Simulation summary

Within r2SCAN, CuS2Y (space group I-42d, no. 122) is found to have a theoretical density of 3.89 g cm⁻³, an energy relative to competing phases of 219 meV atom⁻¹ and a cohesion energy of 4.87 eV atom⁻¹.
Within HSE06, C12H16Cl3N8Ru (space group C2/c, no. 15) is found to have a maximum magnitude of the atomic-sphere moment μ(Ru) of 0.64 μB.
Within r2SCAN, WB2 on AlGaAs2(110) is found to have an interfacial energy of 2.07 J/m^2.
Within r2SCAN, Nb3S4 (space group C2/m, no. 12) is found to have a B/G of 1.67, a longitudinal wave speed cL of 6.08 km/s, a sound velocity vT (shear mode) of 3.51 km/s, an average sound velocity of 3.89 km/s, a ΘD of 442 K and an amorphous limit of the lattice thermal conductivity of 1.1 W/mK.
Within r2SCAN, trizinc diantimonide (space group P-421m, no. 113) is found to have a volume-normalized absorption cross section of a small nanosphere in water (400–700 nm) of 6.8 μm²/μm³ and a volume-normalized absorption cross section of a small nanosphere in water (700–1350 nm) of 1.7 μm²/μm³.
Within r2SCAN, PtCu2Au8 (space group C2/m) is found to have a shear modulus of 25.7 GPa, a Young's modulus of 73.2 GPa, a Poisson's ratio ν of 0.43, a theoretical density of 17.6 g cm⁻³, a bulk modulus of elasticity of 164 GPa and a universal elastic anisotropy (AU) of 1.5.
Within r2SCAN, CsF3K2 (space group P-3m1, no. 164) is found to have an average partial charge on cesium by Bader partitioning of 0.88 e, an average partial charge on potassium by Bader partitioning of 0.88 e and an average partial charge on fluorine by Bader partitioning of -0.88 e.
Vanadium replacing lanthanum in a-O0.6La0.4 was studied in HSE06 (remark: this method missed its lab check; a learned potential made the glass), where its standard deviation of the site distribution of vertical levels for the +2 to +1 transition, referenced to the valence band top equals 0.13 eV, its standard deviation of the site distribution of vertical levels for the +1 to +2 transition, referenced to the valence band top equals 0.17 eV, its standard deviation of the site distribution of vertical levels for the +1 to 0 transition, referenced to the valence band top equals 0.11 eV, its standard deviation of the site distribution of vertical levels for the 0 to +1 transition, referenced to the valence band top equals 0.12 eV and its standard deviation of the site distribution of vertical levels for the -1 to 0 transition, referenced to the valence band top equals 0.26 eV.
CdSSnTe (space group R3m, no. 160) was studied in PBEsol, where its theoretical density equals 6.460 g cm⁻³, its mean NN distance equals 2.838 angstrom, its a-axis length equals 8.319 angstrom and its length of lattice vector c equals 20.11 angstrom.
Within r²SCAN+rVV10 with HSE06 band edges, the point defect As_{Se} in rock salt barium selenide (space group Fm-3m, no. 225) is found to have a PL band width W(300 K) for electron capture by the 0 state of 0.36 eV.
Within r2SCAN, Zr8Sn (space group I4/mmm) is found to have a CIE L* of 80, an a* value of 0.00, a yellowness (b*) of 2 and a C* of 2.
Within r2SCAN, La2Ag4Zn3Al (space group P-4m2) is found to have a volume-normalized absorption cross section of a small nanosphere in water (400–700 nm) of 32 μm²/μm³ and a volume-normalized absorption cross section of a small nanosphere in water (700–1350 nm) of 4.3 μm²/μm³.
Within r2SCAN, B2 RuTi is found to have a reflectance (λ = 450 nm) of 64 %, a reflectance (λ = 550 nm) of 60 %, a reflectance (λ = 633 nm) of 59 % and a reflectance (λ = 650 nm) of 58 %.
MoNi4Pd (space group F-43m, no. 216) was studied in r2SCAN, where its unscreened plasma energy of the conduction electrons equals 3.08 eV, its energy of the lowest plasmon mode equals 9.24 eV, its −ε1/ε2 at 633 nm equals 0.48, its solar absorptivity of the opaque material equals 31 %, its visible light transmittance of a 10 nm film equals 15 % and its average interband contribution to Im(ε) in the 800–2500 nm range equals 78.
Cs3Sr2Cl7 (space group I4/mmm) was studied in r²SCAN+rVV10 shifted to the HSE06 gap, where its photon energy hν at the 1 per micron onset of direct absorption equals 6.44 eV, its calculated E_onset − Eg equals 0.13 eV, its photon energy hν at the 10 per micron onset of direct absorption equals 7.44 eV, its coefficient of direct absorption for 589 nm light equals 0.00 per μm and its photovoltaic efficiency limit of a 0.5 μm film from direct optical transitions equals 0.0 %.
Within r2SCAN, BaSn2O3 (space group C2) (at 300 K) is found to have a lattice thermal conductivity along the a axis within a single 100 nm grain of 1.2 W/mK, a grain-interior phonon thermal conductivity parallel to b at 100 nm grain size of 0.87 W/mK and a κL along c in a single 100 nm grain of 0.85 W/mK.